Computed values

orthorhombic molybdenum bromide MoBr₃ [Pmmn, #59]; vdW-DF-cx; cell volume V: 451.7 Å³; number of atoms in the cell: 16; volume per atom: 28.23 Å³
orthorhombic lanthanum bismuth aluminum oxide LaBiAl₂O₆ [Imm2, #44]; GGA-PBEsol; cell volume V: 216.0 Å³; number of formula units Z: 2
rhombohedral lithium cobalt nickel oxide Li₄Co₃NiO₈ [R3̄m, #166]; LDA; cell volume V (hexagonal axes): 370.7 Å³; number of atoms in the cell: 48; volume per atom: 7.724 Å³
FeAs2O6 [P-31m]; r2SCAN+U; cell volume V: 91.62 Å³; number of formula units Z: 1
monoclinic titanium zinc carbide Ti₈ZnC₄ [C2/m, #12]; r²SCAN; cell volume V (Z = 2): 347.4 Å³; volume per atom: 13.36 Å³
orthorhombic cesium yttrium mercury selenide CsYHgSe₃ [Cmcm, #63]; GGA-PBEsol; cell volume V (Z = 4): 730.5 Å³
hexagonal BeEu₃Pd₈ intermetallic [P6₃/mmc, #194]; PBE+U; cell volume V (24 atoms): 458.9 Å³
rhombohedral SrRh₂Zn intermetallic [R3̄m, #166]; GGA-PBEsol; cell volume V (hexagonal axes, 12 atoms): 260.7 Å³; volume per atom: 21.72 Å³
MgSb2 [P43212]; r2SCAN+rVV10; cell volume V: 360.8 Å³; number of atoms in the cell: 12
cubic zirconium niobium carbide Zr₃NbC₄ [Pm3̄m, #221]; PET-OMat-S (machine-learned potential); cell volume V: 100.7 Å³; number of atoms in the cell: 8
tetragonal thulium zirconium antimonide TmZrSb [I4/mmm, #139]; PET-OMat-S (machine-learned potential); cell volume V (12 atoms): 297.3 Å³; volume per atom: 24.78 Å³
MgZn5S3Se3 [P3m1]; CAM-B3LYP; cell volume V (Z = 1): 263.8 Å³
Mg2HgSe3 [Cc]; r²SCAN; cell volume V: 654.7 Å³; number of atoms in the cell: 24
tetragonal InBSb₂ [P4̄m2, #115]; PET-OMAD-S (machine-learned potential); cell volume V: 100.9 Å³; number of formula units Z: 1
monoclinic GeCl₄ [P2₁/c, #14]; HSEsol; cell volume V: 706.6 Å³; number of formula units Z: 4
Sc2TiO5 [Cmcm]; r2SCAN+U; cell volume V: 400.3 Å³; number of formula units Z: 4; volume per atom: 12.51 Å³
orthorhombic calcium manganese tin oxide CaMn₂SnO₆ [Amm2, #38]; PBE+U; cell volume V (Z = 2): 232.0 Å³
tetragonal lithium tantalum hydride LiTaH₄ [P4/mmm, #123]; r²SCAN; cell volume V (Z = 1): 44.82 Å³
Eu [Im-3m]; B3LYP; cell volume V (2 atoms): 100.3 Å³; volume per atom: 50.16 Å³
orthorhombic cadmium sulfide CdS₂ [Pnnm, #58]; r2SCAN+rVV10; cell volume V (6 atoms): 128.9 Å³
rhombohedral Y₂Fe₈Co₉ intermetallic [R3̄m, #166]; r²SCAN; cell volume V (hexagonal axes, Z = 3): 749.6 Å³; volume per atom: 13.15 Å³
tetragonal ThS₂O₈ [I4̄m2, #119]; r²SCAN; cell volume V: 297.4 Å³; number of atoms in the cell: 22
IrOF [Pmn21]; r²SCAN; cell volume V (Z = 2): 69.00 Å³; volume per atom: 11.50 Å³
C12H12NaO12Sm [C2221]; r2SCAN+rVV10; cell volume V: 1555 Å³; number of formula units Z: 4